Simulation summary

At the r²SCAN level, V8O [P42/mnm] shows an energy of formation of -0.55 eV per atom.

According to r²SCAN, barium neodymium niobate [Fm-3m] has a mean Bader basin volume (Ba) of 24.2 Å³, a mean Bader basin volume (Nd) of 15.6 Å³, a mean Bader basin volume (Nb) of 8.7 Å³ and a mean Bader basin volume (O) of 14.7 Å³.

At the r2SCAN+rVV10 level, Ba2Pt4InBi3 [P-4m2] shows a density of 11.7 g/cm³.

According to r2SCAN shifted to the HSE06 gap + spin-orbit coupling, RbTl(BF4)2 [R-3m] has a refractive index at long wavelengths of 1.46, an electronic permittivity of 2.14, a refractive index at 589 nm of 1.47, a birefringence at long wavelengths of 0.001, a birefringence at 589 nm of 0.002 and a Abbe number of 59.

According to r²SCAN, the (10-11) surface plane of Y2Ir3Al [R-3m] (top layer half a layer of Ir, then Y) has an outer atoms move out from slab middle (Ir) of -0.18 Å.

At the r²SCAN level, ScHf4N5 [R-3m] shows a bulk modulus of 267 GPa.

At the r2SCAN with HSE06 band edges level, a H interstitial defect in Cu10Te4S13 [Cm] (Δμ at the growth limit of lowest defect ΔHf) shows a formation energy with Fermi level in mid gap of 1.01 eV.

According to r2SCAN+rVV10 with HSE06 band edges, C on Sb's site in GaAl4Sb5 [Imm2] (site 4d at 0 0.3 0.75) has a transition level above valence band (0/-1) of 0.03 eV and a transition level below conduction band (0/-1) of 1.57 eV.

At the r²SCAN level, MgIr2In2 [Immm] shows a field gradient Vzz (Mg) of 4.19 ×10²¹ V/m², a field gradient's asymmetry (Mg) of 0.78, a quadrupole coupling size (Mg) of 20.2 MHz, a highest NQR line (Mg) of 5.54 MHz, a field gradient Vzz (In) of -10.3 ×10²¹ V/m² and a field gradient's asymmetry (In) of 0.18.

At the r2SCAN shifted to the HSE06 gap level, Ca2MgSi2O7 [P-421m] shows an onset of direct absorption at 1 per μm of 6.86 eV, a calculated onset above band gap of 0.58 eV, an onset of direct absorption at 10 per μm of 7.49 eV, a direct absorption at 589 nm of 0.00 per μm and an efficiency of an ideal solar cell 0.5 μm thick by direct absorption of 0.0 %.

At the r²SCAN level, Y6MnGe2S14 [P3] shows a mean Bader basin volume (Y) of 14.6 Å³, a mean Bader basin volume (Mn) of 10.9 Å³, a mean Bader basin volume (Ge) of 11.8 Å³ and a mean Bader basin volume (S) of 26.1 Å³.

According to r2SCAN+rVV10, KI2 [C2/m] has a shear modulus of 4.9 GPa, a Young's modulus of 12.7 GPa, a Poisson ratio of 0.30, a density of 3.54 g/cm³, a hydrostatic bulk modulus of 10.6 GPa and a universal anisotropy index of 3.9.

According to r²SCAN, In2GaAsSb2 [P3m1] ((0001)-plane biaxial strain: +1.5%, cell clamped out of plane) has a lowest optical phonon at the zone centre (negative if imaginary) of 26.09 cm⁻¹.

According to r²SCAN, LaZrNi8B2 [P6/mmm] has a states at the Fermi level per eV per atom of its element (La 5d) of 0.27, a states at the Fermi level per eV per atom of its element (La 4f) of 0.034, a states at the Fermi level per eV per atom of its element (Zr 4d) of 0.70, a states at the Fermi level per eV per atom of its element (Ni 3d) of 0.41 and a states at the Fermi level per eV per atom of its element (B 2p) of 0.24.

At the r²SCAN level, the (001) surface plane of La2RhN3 [Immm] (top layer half a layer of RhN, then La) shows a work function of 4.45 eV.

At the r²SCAN level, La2Ru2Al [Cmce] shows a resistivity times mean free path along worst axis of 24.7 ×10⁻¹⁶ Ω m².

At the r2SCAN+rVV10 level, glassy Si0.47Al0.29Li0.17Ba0.07O1.53 (remark: a learned potential made the glass) shows a harmonic heat capacity (100 K) of 0.260 J/(g K), a harmonic heat capacity (150 K) of 0.407 J/(g K), a harmonic heat capacity (200 K) of 0.530 J/(g K), a harmonic heat capacity (250 K) of 0.630 J/(g K), a harmonic heat capacity (300 K) of 0.712 J/(g K) and a harmonic heat capacity (400 K) of 0.832 J/(g K).

According to HSE06 + spin-orbit coupling, holes in the valence band of α-beryllium iodide has a highest power factor over relaxation time (300 K) of 7.4 ×10¹⁰ W/(m K² s), a highest power factor over relaxation time (600 K) of 19 ×10¹⁰ W/(m K² s) and a highest power factor over relaxation time (900 K) of 27 ×10¹⁰ W/(m K² s).

According to r2SCAN+rVV10, NaYSn2Br8 [P2/m] has a mean electron mass of 0.67 electron masses.

At the HSE06 level, a Sn-on-S antisite defect in Pt2SnS6 [C2/m] (4i position, fractional coordinates 0.32, 0, 0.42) shows a transition level above valence band (+2/+1) of 0.31 eV, a transition level below conduction band (+2/+1) of 1.61 eV, a transition level above valence band (+1/0) of 0.65 eV, a transition level below conduction band (+1/0) of 1.28 eV, a transition level above valence band (0/-1) of 1.16 eV and a transition level below conduction band (0/-1) of 0.77 eV.

At the r²SCAN level, Ba4CaZr5O15 [P4/m] shows an energy above hull of 40 meV/atom, a cohesive energy of 6.81 eV/atom and a density of 5.82 g/cm³.

According to r2SCAN with HSE06 band edges, a film of Na on BAs(110) (remark: this method failed a lab check: a barrier's change between two contacts on one III–V crystal; this method failed a lab check: a barrier's change between two nitrides or other such compounds on Si or Ge) has an electron barrier of 1.29 eV and a hole barrier of 0.475 eV.

At the PBEsol + spin-orbit coupling level, Hf4GaGe [I422] shows a phonon energy below which half of the resistivity at 77 K lies of 12 meV.

According to r2SCAN with HSE06 band edges, F on O's site in Li4WO5 [P-1] (site 2i at 0.28 0.01 0.25) (remark: further charges may be stable) has a zero phonon line (hole capture at charge 0) of 3.92 eV, a relaxation energy (hole capture at charge 0) of 1.29 eV, a mean phonon energy (hole capture at charge 0) of 69 meV, a lower bound on the Huang Rhys factor (hole capture at charge 0) of 18.7, a classical barrier to nonradiative capture (hole capture at charge 0) of 1.33 eV and an emission peak if radiative (hole capture at charge 0) of 2.62 eV.